Computed values

At the r2SCAN+rVV10 level, NbBeTe (Cmcm, no. 63) shows a unit-cell volume of 226.2 Å³ and a number of atoms in the cell of 12.
According to PBEsol, SnRh2Mg (Fm-3m, no. 225) has a unit-cell volume of 245.6 Å³ and a number of formula units Z of 4.
At the PBEsol level, Au2AgNa3C6 (C2/m, no. 12) shows a unit-cell volume (24 atoms) of 431.1 Å³ and a volume per atom of 17.96 Å³.
At the HSE12 level, Al2AgO3I (Cm, no. 8) shows a unit-cell volume of 225.8 Å³, a number of formula units Z of 2 and a volume per atom of 16.13 Å³.